Computed values

With PBEsol+DMFT, we obtain for the (110) surface plane of Heusler ZrPd2In (4.6-Å-thick slab) an electronic specific heat coefficient of 7.640 mJ/(mol K²).
With PBEsol+DMFT, we obtain for fcc Pd (-0.75% isotropic strain within the (111) plane) an electronic specific heat coefficient of 6.566 mJ/(mol K²). Experiment gives unstrained Pd (Fm-3m) a Sommerfeld coefficient of 9.9 mJ/(mol K²) (low-temperature heat capacity).
Calculations on the (100) surface plane of TiCo2Al (space group #44) (4.6-Å-thick slab) with PBEsol+DMFT yield an electronic specific heat coefficient of 41.20 mJ/(mol K²).
With PBEsol+DMFT, we obtain for Y3TiCo8 (space group #160) (under an applied pressure of 2.5 GPa) an electronic specific heat coefficient of 49.49 mJ/(mol K²).
With PBEsol+DMFT, we obtain for Ba2NbSnO6 (space group #123) an electronic specific heat coefficient of 20.04 mJ/(mol K²).
Calculations on CoAu2Al2 (space group #139) with PBEsol+DMFT yield an electronic specific heat coefficient of 68.40 mJ/(mol K²).
With PBEsol+DMFT, we obtain for ZrV2SnSe8 (space group #5) an electronic specific heat coefficient of 43.84 mJ/(mol K²).
With PBEsol+DMFT, we obtain for α-Sr2VO4 (space group #139) an electronic specific heat coefficient of 33.586 mJ/(mol K²).
Calculations on VSn4Se10 (space group #12) with PBEsol+DMFT yield an electronic specific heat coefficient of 38.19 mJ/(mol K²).
Calculations on TiAl3 (space group #47) with PBEsol+DMFT yield an electronic specific heat coefficient of 5.372 mJ/(mol K²).
With PBEsol+DMFT, we obtain for Pd4Ni (space group #139) an electronic specific heat coefficient of 43.180 mJ/(mol K²).
Calculations on CrNi3 (space group #59) with PBEsol+DMFT yield an electronic specific heat coefficient of 23.648 mJ/(mol K²).